Calculated properties

| Formula | Space group | Functional | Result |
|---|---|---|---|
| Ru2 Te2 Y5 | No. 63 | r2SCAN+rVV10 | energy above hull 32 meV/atom; cohesive energy 5.32 eV/atom; states at Fermi level 0.35 per eV per atom; unenhanced Sommerfeld coefficient 7.29 mJ/(mol K²); density 6.45 g/cm³; formation energy with spin-orbit coupling -0.863 eV/atom |
| Eu1 Gd1 Se2 | No. 166 | r2SCAN+rVV10 | energy above hull 1 meV/atom; cohesive energy 5.23 eV/atom; states at Fermi level 0.42 per eV per atom; unenhanced Sommerfeld coefficient 3.92 mJ/(mol K²); density 7.51 g/cm³ |
| Hf1 Ir2 Sr1 Zr1 | No. 119 | r2SCAN | energy above hull 57 meV/atom; cohesive energy 6.39 eV/atom; states at Fermi level 0.72 per eV per atom; unenhanced Sommerfeld coefficient 8.50 mJ/(mol K²); density 10.76 g/cm³; formation energy with spin-orbit coupling -0.772 eV/atom |
| Mn2 Sc6 Sn1 | No. 71 | r2SCAN | energy above hull 57 meV/atom; cohesive energy 3.98 eV/atom; states at Fermi level 0.89 per eV per atom; unenhanced Sommerfeld coefficient 18.81 mJ/(mol K²); density 4.21 g/cm³; formation energy with spin-orbit coupling -0.215 eV/atom |
| Ag3 Na2 Zn1 | No. 166 | r2SCAN | energy above hull 0.0 meV/atom; cohesive energy 2.12 eV/atom; states at Fermi level 0.27 per eV per atom; unenhanced Sommerfeld coefficient 3.78 mJ/(mol K²); density 6.05 g/cm³ |
| Ir1 Nb1 Pd1 Ta1 | No. 47 | r2SCAN | energy above hull 84 meV/atom; cohesive energy 6.86 eV/atom; states at Fermi level 0.71 per eV per atom; unenhanced Sommerfeld coefficient 6.68 mJ/(mol K²); density 14.95 g/cm³; formation energy with spin-orbit coupling -0.460 eV/atom |
| Ga4 La1 Ni3 | No. 123 | r2SCAN | energy above hull 106 meV/atom; cohesive energy 4.11 eV/atom; states at Fermi level 0.58 per eV per atom; unenhanced Sommerfeld coefficient 10.88 mJ/(mol K²); density 7.55 g/cm³ |
| Ge1 Pd6 Sr2 | No. 164 | r2SCAN | energy above hull 51 meV/atom; cohesive energy 4.15 eV/atom; states at Fermi level 0.28 per eV per atom; unenhanced Sommerfeld coefficient 5.94 mJ/(mol K²); density 8.60 g/cm³ |
| Ca1 Pt1 Sr1 Zn1 | No. 38 | r2SCAN | energy above hull 23 meV/atom; cohesive energy 3.41 eV/atom; states at Fermi level 0.56 per eV per atom; unenhanced Sommerfeld coefficient 5.24 mJ/(mol K²); density 6.08 g/cm³; formation energy with spin-orbit coupling -0.627 eV/atom |
| As2 Ti1 Zr1 | No. 187 | r2SCAN | energy above hull 10 meV/atom; cohesive energy 5.21 eV/atom; states at Fermi level 0.41 per eV per atom; unenhanced Sommerfeld coefficient 3.88 mJ/(mol K²); density 6.36 g/cm³ |
| Y2ON | R-3m | r2SCAN | energy above hull 27 meV/atom; cohesive energy 6.56 eV/atom; states at Fermi level 0.25 per eV per atom; unenhanced Sommerfeld coefficient 2.32 mJ/(mol K²); density 6.08 g/cm³ |
| tetragonal LaPt2Ge2 | - | r2SCAN | energy above hull 12 meV/atom; cohesive energy 5.64 eV/atom; states at Fermi level 0.53 per eV per atom; unenhanced Sommerfeld coefficient 6.25 mJ/(mol K²); density 11.5 g/cm³; formation energy with spin-orbit coupling -1.016 eV/atom |